First-principles data

At the DFT-r2SCAN level, Sc3Ni4Si4 (Immm, No. 71) shows an ε′(633 nm) of 5.8 and a dielectric loss factor ε″ at 633 nm wavelength of 20.

At the DFT-r2SCAN level, SrZn2Al (Pnma) shows an ε′(633 nm) of -1.9 and a dielectric loss factor ε″ at 633 nm wavelength of 22.